DFT results

When AuPt2Zn in P4/mmm is calculated with r2SCAN, the min. optical phonon freq. at Γ (imag. as negative) is 82.92 1/cm.